Simulation summary

Compound	Symmetry	System	Functional	Remark	Result
Mo3Se4S2	P3m1, trigonal	electron transport	HSE06 + SOC	-	Seebeck coefficient at 300 K (doping 1e+18 per cm³) -476 μV/K; Seebeck coefficient at 300 K (doping 1e+19 per cm³) -279 μV/K; Seebeck coefficient at 300 K (doping 1e+20 per cm³) -94 μV/K; Seebeck coefficient at 300 K (doping 1e+21 per cm³) -11 μV/K
tetragonal SrSnO3	-	electron transport	r²SCAN + SOC	-	Seebeck coefficient at 300 K (doping 1e+18 per cm³) -341 μV/K; Seebeck coefficient at 300 K (doping 1e+19 per cm³) -158 μV/K; Seebeck coefficient at 300 K (doping 1e+20 per cm³) -44 μV/K
GaS	P-6m2, hexagonal	electron transport	r²SCAN + SOC	-	Seebeck coefficient at 300 K (doping 1e+18 per cm³) -605 μV/K; Seebeck coefficient at 300 K (doping 1e+19 per cm³) -407 μV/K; Seebeck coefficient at 300 K (doping 1e+20 per cm³) -212 μV/K; Seebeck coefficient at 300 K (doping 1e+21 per cm³) -50 μV/K
CaSc2Te4	P2/m, monoclinic	hole-type charge carriers	r²SCAN + SOC	The undoped crystal's own electrons and holes change the coefficient by 10 μV/K or more up to 10¹⁸ per cm³ at 300 K, up to 10¹⁹ at 600 K and up to 10²⁰ at 900 K, and the second set's often at heavier doping and lower temperature too. Those values hang on the gap, and on giving electrons and holes the same relaxation time. r2SCAN usually makes a gap too narrow. HSE06 gives these bands a gap of 0.54 eV	Seebeck coefficient at 300 K (doping 1e+18 per cm³) 311 μV/K; Seebeck coefficient at 300 K (doping 1e+19 per cm³) 155 μV/K; Seebeck coefficient at 300 K (doping 1e+20 per cm³) 59 μV/K
ordered Ta0.25Nb0.75VO5	Pm, monoclinic	electron transport	HSE06 + SOC	-	Seebeck coefficient at 300 K (doping 1e+18 per cm³) -494 μV/K; Seebeck coefficient at 300 K (doping 1e+19 per cm³) -302 μV/K; Seebeck coefficient at 300 K (doping 1e+20 per cm³) -138 μV/K; Seebeck coefficient at 300 K (doping 1e+21 per cm³) -41 μV/K
rock-salt KCl	Fm-3m	holes	HSE06 + SOC	-	Seebeck coefficient at 300 K (doping 1e+18 per cm³) 686 μV/K; Seebeck coefficient at 300 K (doping 1e+19 per cm³) 488 μV/K; Seebeck coefficient at 300 K (doping 1e+20 per cm³) 294 μV/K; Seebeck coefficient at 300 K (doping 1e+21 per cm³) 131 μV/K
γ-SeO2	Pmc21	holes	r²SCAN + SOC	-	Seebeck coefficient at 300 K (doping 1e+18 per cm³) 692 μV/K; Seebeck coefficient at 300 K (doping 1e+19 per cm³) 494 μV/K; Seebeck coefficient at 300 K (doping 1e+20 per cm³) 299 μV/K; Seebeck coefficient at 300 K (doping 1e+21 per cm³) 126 μV/K
SrIn2N2	P63/mmc, hexagonal	hole-type charge carriers	r²SCAN + SOC	The undoped crystal's own electrons and holes change the coefficient by 10 μV/K or more up to 10¹⁹ per cm³ at 900 K, and the second set's often at heavier doping and lower temperature too. Those values hang on the gap, and on giving electrons and holes the same relaxation time. r2SCAN usually makes a gap too narrow. HSE06 gives these bands a gap of 1.12 eV	Seebeck coefficient at 300 K (doping 1e+18 per cm³) 479 μV/K; Seebeck coefficient at 300 K (doping 1e+19 per cm³) 283 μV/K; Seebeck coefficient at 300 K (doping 1e+20 per cm³) 108 μV/K
YPtGe2	Immm, orthorhombic	electron transport	r²SCAN + SOC	The undoped crystal's own electrons and holes change the coefficient by 10 μV/K or more up to 10²¹ per cm³ at 300 K, up to 10²¹ at 600 K and up to 10²¹ at 900 K, and the second set's often at heavier doping and lower temperature too. Those values, of which some even have their sign reversed, hang on the overlap, and on giving electrons and holes the same relaxation time. HSE06 gives these bands no gap	Seebeck coefficient at 300 K (doping 1e+18 per cm³) 3 μV/K; Seebeck coefficient at 300 K (doping 1e+19 per cm³) 3 μV/K; Seebeck coefficient at 300 K (doping 1e+20 per cm³) 3 μV/K; Seebeck coefficient at 300 K (doping 1e+21 per cm³) 1 μV/K
ZnC2O4N4H6	Pc, monoclinic	hole-type charge carriers	r²SCAN + SOC	-	Seebeck coefficient at 300 K (doping 1e+18 per cm³) 692 μV/K; Seebeck coefficient at 300 K (doping 1e+19 per cm³) 495 μV/K; Seebeck coefficient at 300 K (doping 1e+20 per cm³) 305 μV/K; Seebeck coefficient at 300 K (doping 1e+21 per cm³) 147 μV/K
Dion–Jacobson layered perovskite CsBa2Nb3O10	-	hole-type charge carriers	HSE06 + SOC	-	Seebeck coefficient at 300 K (doping 1e+18 per cm³) 610 μV/K; Seebeck coefficient at 300 K (doping 1e+19 per cm³) 411 μV/K; Seebeck coefficient at 300 K (doping 1e+20 per cm³) 213 μV/K; Seebeck coefficient at 300 K (doping 1e+21 per cm³) 65 μV/K
beta-InSe	-	hole-type charge carriers	r²SCAN + SOC	The undoped crystal's own electrons and holes change the coefficient by 10 μV/K or more up to 10¹⁸ per cm³ at 900 K, and the second set's often at heavier doping and lower temperature too. Those values hang on the gap, and on giving electrons and holes the same relaxation time. r2SCAN usually makes a gap too narrow. HSE06 gives these bands a gap of 1.18 eV	Seebeck coefficient at 300 K (doping 1e+18 per cm³) 425 μV/K; Seebeck coefficient at 300 K (doping 1e+19 per cm³) 234 μV/K; Seebeck coefficient at 300 K (doping 1e+20 per cm³) 82 μV/K
CdGaSbTe	R3m, rhombohedral	hole-type charge carriers	r²SCAN + SOC	The undoped crystal's own electrons and holes change the coefficient by 10 μV/K or more up to 10¹⁸ per cm³ at 300 K, up to 10¹⁹ at 600 K and up to 10¹⁹ at 900 K, and the second set's often at heavier doping and lower temperature too. Those values, of which some even have their sign reversed, hang on the gap, and on giving electrons and holes the same relaxation time. r2SCAN usually makes a gap too narrow. HSE06 gives these bands a gap of 0.41 eV	Seebeck coefficient at 300 K (doping 1e+18 per cm³) 283 μV/K; Seebeck coefficient at 300 K (doping 1e+19 per cm³) 162 μV/K; Seebeck coefficient at 300 K (doping 1e+20 per cm³) 81 μV/K; Seebeck coefficient at 300 K (doping 1e+21 per cm³) 25 μV/K
Nb2Co2GaBi	I-42d, tetragonal	electron transport	r²SCAN + SOC	The undoped crystal's own electrons and holes change the coefficient by 10 μV/K or more up to 10¹⁹ per cm³ at 900 K, and the second set's often at heavier doping and lower temperature too. Those values hang on the gap, and on giving electrons and holes the same relaxation time. HSE06 gives these bands a gap of 1.25 eV	Seebeck coefficient at 300 K (doping 1e+18 per cm³) -647 μV/K; Seebeck coefficient at 300 K (doping 1e+19 per cm³) -450 μV/K; Seebeck coefficient at 300 K (doping 1e+20 per cm³) -261 μV/K; Seebeck coefficient at 300 K (doping 1e+21 per cm³) -101 μV/K
TmMoO4Cl	C2/m, monoclinic	hole-type charge carriers	HSE06	-	Seebeck coefficient at 300 K (doping 1e+18 per cm³) 717 μV/K; Seebeck coefficient at 300 K (doping 1e+19 per cm³) 518 μV/K; Seebeck coefficient at 300 K (doping 1e+20 per cm³) 318 μV/K; Seebeck coefficient at 300 K (doping 1e+21 per cm³) 108 μV/K
orthorhombic Sb2S3	-	electron transport	HSE06 + SOC	-	Seebeck coefficient at 300 K (doping 1e+18 per cm³) -527 μV/K; Seebeck coefficient at 300 K (doping 1e+19 per cm³) -330 μV/K; Seebeck coefficient at 300 K (doping 1e+20 per cm³) -146 μV/K; Seebeck coefficient at 300 K (doping 1e+21 per cm³) -17 μV/K